Simulation summary

formula, symmetry, method, mean linear thermal expansion at 300 K [ppm/K], mean linear thermal expansion from 300 to 1000 K [ppm/K], fully quasi harmonic thermal expansion at 300 K [ppm/K], mean Gruneisen parameter at 300 K, thermal pressure at 300 K [MPa/K], zero point swelling [% of volume]
Ga4V2O9, P-3c1, r²SCAN+U, 6.6, 8.1, 6.8, 1.41, 4.5, 0.74
In2GeSe, I-42d, r²SCAN+rVV10, 6.8, 7.2, 7.1, 0.75, 1.0, 0.33